Calculated properties

Compound & Symmetry & System & Method & Result \\
\hline
CuFe3O16P4 & Pm & - & r2SCAN+U & μ_0M_s 0.13 T \\
GeHfTa & P4/nmm & - & r²SCAN & electronic density of states near the Fermi level (within about 0.2 eV) 0.330 states/eV per atom \\
GePd & P2_13 & under 15 GPa pressure & HSE12s & electronic density of states near the Fermi level (within about 0.2 eV) 0.225 states/eV per atom \\
CuIrTi2Zr2 & Pmm2 & (2+2) SL & HISS & calculated band-gap energy 0.00 eV \\
BaB2O4(11-20) (R3c) on a SrZn2As2(0001) (P-3m1) substrate & - & - & r2SCAN+rVV10 & work of separation 0.76 J m-2; minimum atom–atom distance between film and substrate 1.94 Å; dipole-induced potential shift at the interface -1.59 eV \\
SrMnCuAs2 & I-4m2 & - & r²SCAN & electric field gradient V_zz at As -4.88 ×10²¹ V/m²; η_Q(As) 0.07; magnitude of C_Q(As) 36.7 MHz; maximum arsenic nuclear quadrupole resonance (NQR) frequency 18.4 MHz \\
AgInO8Se2 & C2/m & - & r²SCAN & m_e*[010] 0.34 mₑ; electron effective mass along a direction 12° from [100] 0.43 mₑ; electron m* at 12° relative to the a–b plane normal 0.52 mₑ \\
CrF5In2 & C2/m & - & r2SCAN+U+rVV10 & max. atomic-sphere spin moment m_s 2.40 μB \\